Simulation summary

beta-trisilicon tetranitride (No. 176) by CHGNet 0.3.0+D3(BJ) (machine-learned potential) => conventional cell volume (Z = 2) 146.0 Å³, volume per atom 10.43 Å³
Rb2ZnF6 (No. 225) by AM05 => conventional cell volume 631.3 Å³, number of formula units Z 4
TaNb3CO3 (No. 160) by DFT (PBE) => conventional cell volume (hexagonal axes, 24 atoms) 274.2 Å³
Ba3PCl3 (No. 221) by DFT (PBEsol) => conventional cell volume 251.9 Å³, number of atoms in the cell 7
MnFeB2 (No. 38) by r2SCAN meta-GGA => conventional cell volume (Z = 2) 66.40 Å³, volume per atom 8.300 Å³
Cr6AlGaN2 (No. 225) by rMS-RPBEl => conventional cell volume 443.2 Å³, number of atoms in the cell 40, volume per atom 11.08 Å³
Pd3Al (No. 221) by MACE-MPA-0 (machine-learned potential) => conventional cell volume (4 atoms) 60.18 Å³, volume per atom 15.05 Å³
YGaTe2 (No. 164) by r2SCAN+D4 => conventional cell volume 127.0 Å³, number of atoms in the cell 4